r2SCAN+U gives LiEuNiF₆ [#163] an E_hull of 41 meV/atom and a mass density of 4.90 g cm⁻³. r2SCAN+U predicts that Cu₂V₆O₁₅ [#2] has an elastic tensor component C11 of 253 GPa, an elastic tensor component C12 of 60.0 GPa, an elastic tensor component C13 of 98.6 GPa, an elastic tensor component C22 of 88.9 GPa, an elastic tensor component C23 of 71.5 GPa and an elastic tensor component C33 of 232 GPa. r2SCAN+U shifted to the HSE06 gap gives CaMnO₂Br [#12] a RI (long-wavelength limit) of 1.94, a high-frequency dielectric constant ε∞ of 3.77, a refractive index at a wavelength of 589 nm of 2.01, a static electronic birefringence of 0.174, a 589 nm birefringence of 0.214 and a constringence of 15. HSE06 hybrid DFT gives BaScAuTe3 [Cmcm] a calculated minimum direct band gap of 1.143 eV. r2SCAN+rVV10 predicts that KTlCaCl₆ [#163] has a CBM effective mass of 2.00 m_e. HSE06 hybrid DFT predicts that a randomly mixed alloy of LaLuₓSc₁₋ₓO₃ (x = 0.25) [#62] has an Ec(k ≈ (0.05, 0.04, 0.25)) − E_VBM of 5.95 eV and a gap from the valence-band maximum to the conduction-band edge at zone-boundary k = (0.5, 0, 0.5) of 6.25 eV. SevenNet-0 (machine-learned potential) gives Cr₃Si [#225] (uniaxial strain ∥ [001]: +0.8%) (remark: without LO-TO splitting) a maximum zone-center phonon frequency (no LO-TO splitting) of 320 cm-1. HSE06 hybrid DFT gives MoSi2-type Cr₂Al a formation energy from the elements of 0.54 eV atom⁻¹. In the lab, it shows a formation enthalpy of -32.7 kJ/mol (C11). r2SCAN meta-GGA predicts that LaMgPd₂ [#59] has an elastic tensor component C11 of 116 GPa, an elastic tensor component C12 of 46.6 GPa, an elastic tensor component C13 of 53.8 GPa, an elastic tensor component C22 of 111 GPa, an elastic tensor component C23 of 50.2 GPa and an elastic tensor component C33 of 102 GPa. r2SCAN meta-GGA gives a film with its surfaces parallel to the (001) planes of NaP (roughly 10 Å in thickness, outermost Na sites occupied by K) a calculated minimum direct band gap of 0.945 eV. PBEsol+DMFT predicts that Sc substituting for Zr (6-fold site) in Zr10FeSb5 [C2] (1 in 20) has a maximum long-time d-shell magnetic moment in the paramagnetic phase of 1.047 μ_B and an instantaneous d-shell moment (maximum over sites) of 2.057 μ_B. r2SCAN meta-GGA gives ZrNbNi₆ [#187] a formation energy from the elements of -0.35 eV atom⁻¹. r2SCAN+rVV10 gives CaSi₇N₁₀ [#7] a V/N of 11.8 Å³/atom. r2SCAN+rVV10 gives YAgTe₂ [#156] a root-mean-square displacement of Ag along one axis at 0 K of 0.052 Å, a root-mean-square displacement of Y along one axis at 0 K of 0.045 Å and a root-mean-square displacement of Te along one axis at 0 K of 0.041 Å. HSE06 hybrid DFT predicts that Sr₂P₂S₆ [#14] has a calculated bandgap of 4.27 eV. r2SCAN meta-GGA predicts that Hf3Mn2Fe7 [R-3m] has a V/N of 14.2 Å³/atom.